We ran r²SCAN on Ta3WRu2 in P4/mmm and found that its unit cell volume is 96.59 Å³ and its number of atoms in the cell is 6.
When the palladium indium arsenide Pd7InAs2 in I4/mmm is calculated with r²SCAN, the unit cell volume is 328.0 Å³ and the number of formula units Z is 2.
When titanium in Pm-3n is calculated with SevenNet-l3i5 (machine-learned potential), the unit cell volume (8 atoms) is 140.5 Å³.
When SrIn2Ga intermetallic in Amm2 is calculated with r²SCAN, the unit cell volume (16 atoms) is 426.2 Å³.
We ran r²SCAN on V8SiGe3 in P422 and found that its unit cell volume (12 atoms) is 164.7 Å³ and its volume per atom is 13.72 Å³.
When titanium monosilicide in Cmcm is calculated with r²SCAN, the unit cell volume is 118.0 Å³, the number of formula units Z is 4 and the volume per atom is 14.75 Å³.
We ran r²SCAN on Li3InCo2O6 in C2/m and found that its unit cell volume is 214.7 Å³ and its number of atoms in the cell is 24.
When aluminum niobate in Cmc21 is calculated with r²SCAN, the unit cell volume (Z = 8) is 565.4 Å³ and the volume per atom is 11.78 Å³.
We ran HSE06+D3(BJ) on the tin molybdenum sulfide SnMoS4 in Pm and found that its unit cell volume (Z = 1) is 114.9 Å³.
When the tantalum molybdenum carbide TaMo2C2 in C2/m is calculated with r²SCAN, the unit cell volume is 241.2 Å³, the number of formula units Z is 4 and the volume per atom is 12.06 Å³.
We ran PET-MAD-S 1.6+D3(BJ) (machine-learned potential) on Janus SnSSe and found that its unit cell volume is 73.15 Å³ and its number of formula units Z is 1.
When WReTe2 in Pm is calculated with r2SCAN+rVV10, the unit cell volume is 323.0 Å³ and the number of formula units Z is 3.
When the barium strontium vanadium oxide BaSrV2O6 in Fm-3m is calculated with PET-OMat-S (machine-learned potential), the unit cell volume is 497.1 Å³, the number of atoms in the cell is 40 and the volume per atom is 12.43 Å³.
We ran r2SCAN+rVV10 on AgCd4P11 in F-43m and found that its unit cell volume (64 atoms) is 1405 Å³.
We ran r²SCAN on W3Ti4MoSi8 in Pm and found that its unit cell volume is 229.5 Å³ and its number of formula units Z is 1.
We ran r²SCAN on the titanium vanadium carbide TiV2C in Cmmm and found that its unit cell volume is 98.80 Å³ and its number of atoms in the cell is 8.